First-principles data

According to DFT (PBEsol), HfIrSn4 (space group P4/nbm) has a unit cell volume of 258.1 Å³ and a number of atoms in the cell of 12.

According to r2SCAN meta-GGA, tetragonal Ti4Ni4In2BiSb (space group I-4) has a unit cell volume of 419.0 Å³ and a number of atoms in the cell of 24.

At the MACE-MPA-0+D3(BJ) (machine-learned potential) level, monoclinic Li3Ga2AlO6 (space group C2/m) shows a unit cell volume (24 atoms) of 205.3 Å³.

According to r2SCAN meta-GGA, rhombohedral MgCd4S2Te3 (space group R3m) has a unit cell volume (hexagonal axes) of 920.6 Å³ and a number of formula units Z of 3.

At the MACE-MPA-0 (machine-learned potential) level, cubic CePdSn (space group F-43m) shows a unit cell volume of 310.4 Å³ and a number of atoms in the cell of 12.

At the rev-vdW-DF2 level, monoclinic NiP2GeSe6 (space group C2) shows a unit cell volume (Z = 2) of 463.0 Å³.

At the r2SCAN meta-GGA level, hexagonal HfCoSn (space group P-62m) shows a unit cell volume (9 atoms) of 155.1 Å³.

At the r2SCAN meta-GGA level, tetragonal Nb8Cu3Ag (space group I4mm) shows a unit cell volume of 396.3 Å³, a number of atoms in the cell of 24 and a volume per atom of 16.51 Å³.

At the r2SCAN meta-GGA level, tetragonal BaAg2PbF8 (space group I-4) shows a unit cell volume of 392.4 Å³ and a number of formula units Z of 2.

At the DFT (PBEsol) level, monoclinic ordered Hf1.25Zr0.75N (space group Cm) shows a unit cell volume (24 atoms) of 371.6 Å³ and a volume per atom of 15.48 Å³.

At the r2SCAN meta-GGA level, hexagonal NbMn6Ge6 (space group P6/mmm) shows a unit cell volume (Z = 1) of 180.8 Å³.

At the DFT (PBEsol) level, trigonal FePtF6 (space group P-31c) shows a unit cell volume of 197.1 Å³ and a number of formula units Z of 2.

At the DFT (PBE) level, trigonal Rb3AgCr2O8 (space group P-3m1) shows a unit cell volume (Z = 1) of 252.7 Å³.

According to DFT-LDA, cubic TiAl7 (space group Fm-3m) has a unit cell volume (Z = 4) of 495.1 Å³.

According to r2SCAN meta-GGA, LaGe2 (space group P6/mmm) has a unit cell volume of 72.47 Å³, a number of atoms in the cell of 3 and a volume per atom of 24.16 Å³.

At the PET-OMat-S (machine-learned potential) level, UIr3 (space group Pm-3m) shows a unit cell volume (4 atoms) of 66.29 Å³.

According to r2SCAN+U, monoclinic KNi2CoO6 (space group C2/m) has a unit cell volume of 256.6 Å³, a number of formula units Z of 2 and a volume per atom of 12.83 Å³.

According to DFT (PBEsol), cubic strontium plumbate (space group Pm-3m) has a unit cell volume of 75.28 Å³ and a number of atoms in the cell of 5.

According to r2SCAN meta-GGA, tetragonal Y2Ni3RuAs4 (space group P-4m2) has a unit cell volume of 162.5 Å³ and a number of formula units Z of 1.

At the r2SCAN meta-GGA level, tetragonal BaSrPbTiO6 (space group I-4) shows a unit cell volume of 274.4 Å³ and a number of formula units Z of 2.

According to rMS-RPBEl, tetragonal Ta2W (space group I4/mmm) has a unit cell volume (Z = 2) of 102.4 Å³ and a volume per atom of 17.06 Å³.

At the HSE06 hybrid DFT level, trigonal PdAuPtSn2 (space group P3m1) shows a unit cell volume of 97.30 Å³ and a number of atoms in the cell of 5.

According to r2SCAN meta-GGA, triclinic ordered Hf0.75Ti0.25O2 (space group P-1) has a unit cell volume of 267.1 Å³, a number of atoms in the cell of 24 and a volume per atom of 11.13 Å³.

At the DFT (PBEsol) level, orthorhombic Mo3RuIrPt (space group Amm2) shows a unit cell volume of 350.4 Å³ and a number of formula units Z of 4.

According to MACE-MPA-0 (machine-learned potential), orthorhombic Cu2InSn (space group Pmc21) has a unit cell volume (8 atoms) of 147.7 Å³ and a volume per atom of 18.46 Å³.

At the PET-MAD-S 1.6 (machine-learned potential) level, CsPo (space group P63/mmc) shows a unit cell volume of 224.0 Å³ and a number of atoms in the cell of 4.

According to PET-OMAD-S (machine-learned potential), LaSeF (space group P63/mmc) has a unit cell volume of 127.7 Å³ and a number of atoms in the cell of 6.

According to AM05, orthorhombic HfRhCuSi2 (space group F222) has a unit cell volume (Z = 4) of 286.6 Å³.

At the DFT (PBE) level, monoclinic Ta2TiVC4 (space group C2/m) shows a unit cell volume of 166.3 Å³ and a number of atoms in the cell of 16.

At the DFT (PBEsol) level, orthorhombic Pt6GeSi2 (space group Fmmm) shows a unit cell volume of 566.0 Å³ and a number of formula units Z of 4.

At the r2SCAN+U level, monoclinic SrFePuO5 (space group C2/c) shows a unit cell volume of 489.3 Å³ and a number of atoms in the cell of 32.

According to r2SCAN meta-GGA, coloradoite (mercury telluride) has a unit cell volume (8 atoms) of 284.7 Å³.